First-principles data

LDA run on potassium hexaboride [Pm-3m] finished: density of electronic states g(E) within roughly 0.2 eV on either side of the Fermi level = 0.243 states/eV per atom, Hill-averaged shear modulus G_H = 106.8 GPa, modulus of elasticity (Hill average) = 255.9 GPa, elastic modulus C11 = 352.3 GPa, elastic modulus C12 = 35.81 GPa, elastic modulus C44 = 81.70 GPa
GGA-PBEsol run on Mg2PtPd3 [Cmmm], +1.5% biaxial strain in the (001) plane finished: density of electronic states g(E) within roughly 0.2 eV on either side of the Fermi level = 0.441 states/eV per atom, E_strained − E_unstrained = 1.964 meV per atom, avg. in-plane stress (+ = tension) = 1.454 GPa
r²SCAN+D3(BJ)-ATM+SOC run on Mg2AuAg (1 1 0) surface [Fm-3m], slab thickness = 6.9 Å (remark: doubtful) finished: density of electronic states g(E) within roughly 0.2 eV on either side of the Fermi level = 0.369 states/eV per atom
r²SCAN run on ZrNbWPd [Immm], +1% [010] uniaxial strain finished: density of electronic states g(E) within roughly 0.2 eV on either side of the Fermi level = 0.784 states/eV per atom, E_strained − E_unstrained = 0.836 meV per atom, axial stress under uniaxial loading (tensile positive) = 1.436 GPa
GGA-PBEsol run on Ni3Al4 [R-3m] finished: density of electronic states g(E) within roughly 0.2 eV on either side of the Fermi level = 0.494 states/eV per atom
r²SCAN run on Zr2IrNi3Si4 [P-4m2], +1% biaxial strain in the (001) plane finished: density of electronic states g(E) within roughly 0.2 eV on either side of the Fermi level = 0.347 states/eV per atom
rev-vdW-DF2 run on Ag5Al [P-62m] finished: density of electronic states g(E) within roughly 0.2 eV on either side of the Fermi level = 0.273 states/eV per atom
HSE run on CaPtP (11-20) surface [P-6m2], slab thickness = 4.0 Å finished: density of electronic states g(E) within roughly 0.2 eV on either side of the Fermi level = 0.491 states/eV per atom
HSE run on In2GaN2As [P3m1], +1.5% [1-100]/[11-20] shear strain finished: density of electronic states g(E) within roughly 0.2 eV on either side of the Fermi level = 0.061 states/eV per atom, E_strained − E_unstrained = 0.655 meV per atom, stress in shear = 0.782 GPa
LDA run on Os2B3 [P63/mmc] finished: density of electronic states g(E) within roughly 0.2 eV on either side of the Fermi level = 0.153 states/eV per atom
r²SCAN run on Ni2CuAl3 [Cmmm] finished: density of electronic states g(E) within roughly 0.2 eV on either side of the Fermi level = 0.258 states/eV per atom
r²SCAN run on MgTiZr2C [P4/mmm], at the lattice parameters of MgScZr2C finished: density of electronic states g(E) within roughly 0.2 eV on either side of the Fermi level = 0.561 states/eV per atom, Drude plasma energy ħω_p averaged over directions = 3.345 eV, free-carrier plasma energy in the ab plane = 3.256 eV, ħω_p,c = 3.515 eV, ρ × λ (directional average) = 17.07 10⁻¹⁶ Ω m², product of resistivity and electron mean free path in the ab plane = 18.61 10⁻¹⁶ Ω m²